First-principles data

Experiment gives Ti2Cu (I4/mmm) a melting point of 1283 K (γ, MoSi2 type, congruent). According to PET-MAD corrected by r2SCAN, by thermodynamic integration, Ti2Cu (No. 139) has a melting point of 1387 K, a heat of fusion by a potential corrected by DFT of 53.4 kJ/mol and a change of volume on melting by a potential corrected by DFT of 1.8 %.